formula; symmetry; method; result
tetragonal DyGa₄Ti₂; I4/mmm, tetragonal; r2SCAN; "energy above hull 20 meV/atom; states at Fermi level 0.51 per eV per atom; unenhanced Sommerfeld coefficient 8.40 mJ/(mol K²); density 7.24 g/cm³; net moment without 4f moments 0.00 μB per formula unit"
tetragonal PdTa₅; P4/mmm, tetragonal; PBEsol+DMFT; electronic heat capacity coefficient γ 14.256 mJ/(mol K²)